r2SCAN meta-GGA run on Ca6Sn2O (Fm-3m) finished: lowest optical phonon frequency at Γ (imaginary shown as negative) = 33.18 cm⁻¹